Simulation summary

At the DFT-r2SCAN level, PtIn7GeO8 (F-43m) (remark: has imaginary modes; without LO-TO splitting) shows a highest-frequency Γ mode without LO–TO splitting of 726 cm^-1.
According to PET-OMat-S (machine-learned potential), Cd2Hg2ZnSe5 (R3m) (remark: without LO-TO splitting) has a highest-frequency Γ mode without LO–TO splitting of 204 cm^-1.
According to PET-OMAD-S (machine-learned potential), CaMg5P4 (P-3m1) (remark: without LO-TO splitting) has a highest-frequency Γ mode without LO–TO splitting of 335 cm^-1.
According to DFT-PBEsol, Ba2AgCuS4 (P4/mmm) (remark: without LO-TO splitting) has a highest-frequency Γ mode without LO–TO splitting of 302 cm^-1.
At the DFT-PBEsol level, AcBr2I (Cmcm) (uniaxial strain ∥ [010]: +2%) (remark: without LO-TO splitting) shows a highest-frequency Γ mode without LO–TO splitting of 145 cm^-1.
At the DFT-HSE06 level, CsSnFBr2 (P2_1/m) (at a pressure of 1.5 GPa) (remark: without LO-TO splitting) shows a highest-frequency Γ mode without LO–TO splitting of 448 cm^-1.
According to DFT-r2SCAN, Mo2P3 (P-6m2) (remark: without LO-TO splitting) has a highest-frequency Γ mode without LO–TO splitting of 558 cm^-1.
According to DFT-HSE06, CaAlF6 (Fm-3m) (remark: without LO-TO splitting) has a highest-frequency Γ mode without LO–TO splitting of 586 cm^-1.
According to DFT-PBEsol, Ga3Al2AsSb4 (R3m) (uniaxial ε_[0001] = -2.4%, ε_⊥ = 0) (remark: without LO-TO splitting) has a highest-frequency Γ mode without LO–TO splitting of 338 cm^-1.
At the DFT-r2SCAN level, Ta9VO25 (I-4) (remark: without LO-TO splitting) shows a highest-frequency Γ mode without LO–TO splitting of 1030 cm^-1.
According to DFT-PBEsol, CaAgZnAl2 (Imm2) (remark: without LO-TO splitting) has a highest-frequency Γ mode without LO–TO splitting of 332 cm^-1.
At the r2SCAN+rVV10 level, Ba2Ca2P2Se (I4/mmm) (remark: has imaginary modes; without LO-TO splitting) shows a highest-frequency Γ mode without LO–TO splitting of 394 cm^-1.
At the DFT-r2SCAN level, Ta2MoN3 (R32) (-1% uniaxial strain along [0001]) (remark: without LO-TO splitting) shows a highest-frequency Γ mode without LO–TO splitting of 584 cm^-1.
According to SG4, MgPtCuIn (F-43m) (remark: without LO-TO splitting) has a highest-frequency Γ mode without LO–TO splitting of 262 cm^-1.
According to PBEsol0, Ni2As2O7 (C2/m) (at 15 GPa) (remark: without LO-TO splitting) has a highest-frequency Γ mode without LO–TO splitting of 1152 cm^-1.
At the DFT-r2SCAN level, Cu5In (C2/m) (remark: without LO-TO splitting) shows a highest-frequency Γ mode without LO–TO splitting of 233 cm^-1.